First-principles data

formula; space group; functional; Vzz(Rb) [×10²¹ V/m²]; rubidium electric field gradient (EFG) asymmetry parameter; magnitude of e²qQ/h at the Rb site [MHz]; position of the highest-frequency peak in the rubidium NQR spectrum [MHz]; Vzz(Y) [×10²¹ V/m²]; yttrium electric field gradient (EFG) asymmetry parameter
Rb2Y2NpO6; C2/m; r²SCAN+U; -8.97; 0.06; 28.9; 14.5; 10.7; 0.11